Simulation summary

crystal  symmetry  functional  result
monoclinic Ca2MgGaN3 (calcium magnesium gallium nitride)  #8  r2SCAN  largest squared coupling factor for thickness-extensional (TE) vibration of a plate 1.4 %; maximum longitudinal piezoelectric charge constant 3.6 pC/N; largest e_33 over all crystal orientations 0.59 C/m²; highest longitudinal piezoelectric g coefficient 26.1 mV m/N; piezoelectric d coefficient for hydrostatic loading 2.6 pC/N; orientation-optimized shear piezoelectric coefficient 7.8 pC/N
orthorhombic SrCa3Sb2O  #44  r2SCAN  largest squared coupling factor for thickness-extensional (TE) vibration of a plate 14.5 %; maximum longitudinal piezoelectric charge constant 25.6 pC/N; largest e_33 over all crystal orientations 1.28 C/m²; highest longitudinal piezoelectric g coefficient 135.6 mV m/N; piezoelectric d coefficient for hydrostatic loading 14.1 pC/N; orientation-optimized shear piezoelectric coefficient 27.1 pC/N
tetragonal LiBI4  #82  r2SCAN+rVV10  largest squared coupling factor for thickness-extensional (TE) vibration of a plate 0.3 %; maximum longitudinal piezoelectric modulus e_max 0.05 C/m²